With r²SCAN, we obtain for LiScGe2O6 (C2/c) a volume of the unit cell (Z = 4) of 473.2 Å³. Calculations on BPd2Rh4Sn2 (No. 139) with r²SCAN yield a volume of the unit cell of 262.8 Å³ and a number of formula units Z of 2. With PET-OMat-S (machine-learned potential), we obtain for MgO4W (No. 88) a volume of the unit cell (24 atoms) of 272.7 Å³. Calculations on Cu4PdSm (No. 160) with BEEF-vdW yield a volume of the unit cell (hexagonal axes, 18 atoms) of 290.7 Å³.